Simulation summary

Formula & Symmetry & Functional & Result \\
\hline
Bi$_{2}$ZnFeO$_{6}$ & P4mm & r2SCAN+U & Bi 6s PDOS at E$_{F}$ (states/eV/Bi atom) 0.036; Bi 6p PDOS at E$_{F}$ (states/eV/Bi atom) 0.005; Zn 3d PDOS at E$_{F}$ (states/eV/Zn atom) 0.011; Fe 3d PDOS at E$_{F}$ (states/eV/Fe atom) 0.042; O 2p PDOS at E$_{F}$ (states/eV/O atom) 0.082 \\
YbAm$_{2}$NbO$_{6}$ & P2$_{1}$/c & DFT (r2SCAN) & magnetization M 0.0 μ_B/atom \\